Simulation summary

Task: estimate the DFT (r2SCAN) result for MnPt5As (space group P4/mmm).
Answer: magnitude of the As quadrupole coupling constant 22.1 MHz and highest As NQR frequency 11.0 MHz

Task: estimate the r2SCAN+rVV10 result for CsTl2SbBr6 (space group R3).
Answer: magnitude of the Sb quadrupole coupling constant 5.49 MHz and highest Sb NQR frequency 1.65 MHz